Crystal	Space group	Method	Result
CoFeNiPd	Pmm2	MACE-MPA-0 (machine-learned potential)	cell volume V 150.2 Å³; number of formula units Z 3
Cl2FPm	R3m	r2SCAN+rVV10	cell volume V (hexagonal axes, Z = 3) 269.6 Å³
GePtW	Pnma	PET-MAD-S 1.6 (machine-learned potential)	cell volume V 181.4 Å³; number of formula units Z 4; volume per atom 15.12 Å³
As4LaSc3Se4	Pm	DFT-HSE06	cell volume V 252.7 Å³; number of atoms in the cell 12
Bi4CaO8Sr	Cm	HSE06+D3	cell volume V 507.6 Å³; number of atoms in the cell 28
Al3AsPSb	Cm	DFT-PBE	cell volume V (12 atoms) 297.6 Å³; volume per atom 24.80 Å³
AuGaScY	P4_2/mmc	DFT-PBEsol	cell volume V (8 atoms) 164.5 Å³
Ba3S4Zn	R-3c	DFT-HSE06	cell volume V (hexagonal axes, 48 atoms) 1401 Å³